{"compound": "ZnPt12Mg3", "space_group": "No. 123", "method": "r²SCAN", "energy above the convex hull [meV per atom]": 0.0, "cohesive energy E_c [eV/atom]": 5.23, "DOS(E_F) [per eV per atom]": 0.92, "γ_bare [mJ/(mol K²)]": 34.7, "ρ [g/cm³]": 17.08, "formation energy with SOC [eV/atom]": -0.533}
{"compound": "MoGa4", "space_group": "Im-3m", "method": "r²SCAN", "energy above the convex hull [meV per atom]": 0.0, "cohesive energy E_c [eV/atom]": 3.57, "DOS(E_F) [per eV per atom]": 0.04, "γ_bare [mJ/(mol K²)]": 0.50, "ρ [g/cm³]": 6.27}
{"compound": "Al4Ir3Co2", "space_group": "No. 47", "system": "in the unit cell of Co2Cu3Al4", "method": "PBEsol+DMFT", "electronic specific heat coefficient C_el/T [mJ/(mol K²)]": 83.034}
{"compound": "Mg3Zn3Ga", "space_group": "C2/m", "method": "r²SCAN", "energy above the convex hull [meV per atom]": 73, "cohesive energy E_c [eV/atom]": 1.86, "DOS(E_F) [per eV per atom]": 0.29, "γ_bare [mJ/(mol K²)]": 4.83, "ρ [g/cm³]": 4.55}
{"compound": "NbTa2Te6", "space_group": "No. 12", "method": "r2SCAN+rVV10, harmonic", "maximum phonon wavenumber at the r2SCAN level [cm-1]": 252, "S_vib(298 K, r2SCAN) [J/(mol K)]": 362.7, "frequency of the most unstable phonon mode in r2SCAN with van der Waals corrections (negative, or 0 if none is unstable) [cm-1]": 0}
{"compound": "RuSbAs", "space_group": "No. 31", "method": "r²SCAN", "constant-volume heat capacity (Cv, 50 K) [J/(mol K)]": 15.3, "constant-volume heat capacity (Cv, 100 K) [J/(mol K)]": 43.2, "constant-volume heat capacity (Cv, 200 K) [J/(mol K)]": 64.2, "constant-volume heat capacity (Cv, 298 K) [J/(mol K)]": 69.6, "constant-volume heat capacity (Cv, 600 K) [J/(mol K)]": 73.5, "constant-volume heat capacity (Cv, 1000 K) [J/(mol K)]": 74.4}
{"compound": "amorphous Co–Y–Hf (73 at.% Co, 19 at.% Y and 8 at.% Hf)", "method": "r²SCAN", "remark": "a learned potential made the glass", "vibrational contribution to the entropy at 300 K [k_B per atom]": 4.15, "zero-point vibrational energy [meV per atom]": 30.2}
{"compound": "AgPdF6", "space_group": "P-1", "method": "r²SCAN", "constant-volume heat capacity (Cv, 50 K) [J/(mol K)]": 40.0, "constant-volume heat capacity (Cv, 100 K) [J/(mol K)]": 85.6, "constant-volume heat capacity (Cv, 200 K) [J/(mol K)]": 140.8, "constant-volume heat capacity (Cv, 298 K) [J/(mol K)]": 165.6, "constant-volume heat capacity (Cv, 600 K) [J/(mol K)]": 189.6, "constant-volume heat capacity (Cv, 1000 K) [J/(mol K)]": 196.0}
{"compound": "PdVNb2", "space_group": "No. 123", "method": "r²SCAN", "energy above the convex hull [meV per atom]": 83, "cohesive energy E_c [eV/atom]": 5.53, "DOS(E_F) [per eV per atom]": 1.05, "γ_bare [mJ/(mol K²)]": 9.92, "ρ [g/cm³]": 8.85}
{"compound": "MgY5Se6", "space_group": "No. 12", "method": "r²SCAN", "energy above the convex hull [meV per atom]": 80, "cohesive energy E_c [eV/atom]": 5.01, "DOS(E_F) [per eV per atom]": 0.40, "γ_bare [mJ/(mol K²)]": 11.2, "ρ [g/cm³]": 5.58}
{"compound": "Co5Fe3", "space_group": "No. 44", "method": "r²SCAN", "energy above the convex hull [meV per atom]": 36, "cohesive energy E_c [eV/atom]": 4.83, "DOS(E_F) [per eV per atom]": 0.63, "γ_bare [mJ/(mol K²)]": 12.00, "ρ [g/cm³]": 8.50}
{"compound": "Ta2WVP4", "space_group": "P-6m2", "method": "PBEsol+DMFT", "electronic specific heat coefficient C_el/T [mJ/(mol K²)]": 7.416}
{"compound": "Ga2Au4Cu", "space_group": "No. 166", "method": "r²SCAN", "energy above the convex hull [meV per atom]": 44, "cohesive energy E_c [eV/atom]": 3.43, "DOS(E_F) [per eV per atom]": 0.30, "γ_bare [mJ/(mol K²)]": 4.97, "ρ [g/cm³]": 13.96, "formation energy with SOC [eV/atom]": -0.111}
{"compound": "VTiN2", "space_group": "No. 12", "method": "PBEsol+DMFT", "electronic specific heat coefficient C_el/T [mJ/(mol K²)]": 8.324}
{"compound": "AgSbS", "space_group": "No. 62", "method": "r2SCAN+rVV10", "constant-volume heat capacity (Cv, 50 K) [J/(mol K)]": 33.9, "constant-volume heat capacity (Cv, 100 K) [J/(mol K)]": 52.2, "constant-volume heat capacity (Cv, 200 K) [J/(mol K)]": 66.6, "constant-volume heat capacity (Cv, 298 K) [J/(mol K)]": 70.8, "constant-volume heat capacity (Cv, 600 K) [J/(mol K)]": 73.8, "constant-volume heat capacity (Cv, 1000 K) [J/(mol K)]": 74.4}
{"compound": "HfTiCu4Al2", "space_group": "P4/mmm", "method": "r²SCAN", "energy above the convex hull [meV per atom]": 14, "cohesive energy E_c [eV/atom]": 4.57, "DOS(E_F) [per eV per atom]": 0.34, "γ_bare [mJ/(mol K²)]": 6.48, "ρ [g/cm³]": 7.92, "formation energy with SOC [eV/atom]": -0.343}
{"compound": "ThTl4Te4", "space_group": "No. 12", "method": "r2SCAN+rVV10", "constant-volume heat capacity (Cv, 50 K) [J/(mol K)]": 161.1, "constant-volume heat capacity (Cv, 100 K) [J/(mol K)]": 203.4, "constant-volume heat capacity (Cv, 200 K) [J/(mol K)]": 218.7, "constant-volume heat capacity (Cv, 298 K) [J/(mol K)]": 222.3, "constant-volume heat capacity (Cv, 600 K) [J/(mol K)]": 224.1, "constant-volume heat capacity (Cv, 1000 K) [J/(mol K)]": 224.1}
{"compound": "Ga3Re", "space_group": "No. 136", "method": "r²SCAN", "energy above the convex hull [meV per atom]": 40, "cohesive energy E_c [eV/atom]": 4.11, "DOS(E_F) [per eV per atom]": 0.53, "γ_bare [mJ/(mol K²)]": 4.96, "ρ [g/cm³]": 8.92, "formation energy with SOC [eV/atom]": -0.082}
{"compound": "MnCuS2", "space_group": "No. 115", "method": "r²SCAN", "energy above the convex hull [meV per atom]": 15, "cohesive energy E_c [eV/atom]": 3.95, "DOS(E_F) [per eV per atom]": 0.42, "γ_bare [mJ/(mol K²)]": 4.00, "ρ [g/cm³]": 4.00}
{"compound": "6H-cadmium iodide (CdI2)", "space_group": "No. 156", "method": "r2SCAN+rVV10", "phonon entropy at 50 K [J/(mol K)]": 38.1, "phonon entropy at 100 K [J/(mol K)]": 78.6, "phonon entropy at 200 K [J/(mol K)]": 127.2, "phonon entropy at 298 K [J/(mol K)]": 156.3, "phonon entropy at 600 K [J/(mol K)]": 208.2, "phonon entropy at 1000 K [J/(mol K)]": 246.3, "experiment": "CdI2 (phase not stated): standard entropy 168 J/(mol K) (298 K)"}
{"compound": "GeIrTe4", "space_group": "No. 12", "method": "r2SCAN+rVV10", "energy above the convex hull [meV per atom]": 50, "cohesive energy E_c [eV/atom]": 3.80, "DOS(E_F) [per eV per atom]": 0.45, "γ_bare [mJ/(mol K²)]": 6.36, "ρ [g/cm³]": 8.31, "formation energy with SOC [eV/atom]": -0.185}
{"compound": "Ta2ZnAl", "space_group": "Amm2", "method": "r²SCAN", "energy above the convex hull [meV per atom]": 113, "cohesive energy E_c [eV/atom]": 5.41, "DOS(E_F) [per eV per atom]": 0.45, "γ_bare [mJ/(mol K²)]": 4.28, "ρ [g/cm³]": 11.63, "formation energy with SOC [eV/atom]": -0.172}
{"compound": "Ni2Y", "space_group": "No. 191", "method": "r²SCAN", "energy above the convex hull [meV per atom]": 28, "cohesive energy E_c [eV/atom]": 4.82, "DOS(E_F) [per eV per atom]": 0.35, "γ_bare [mJ/(mol K²)]": 2.43, "ρ [g/cm³]": 6.69}
{"compound": "ZnTiSb", "space_group": "No. 129", "method": "PBEsol+DMFT", "electronic specific heat coefficient C_el/T [mJ/(mol K²)]": 9.396}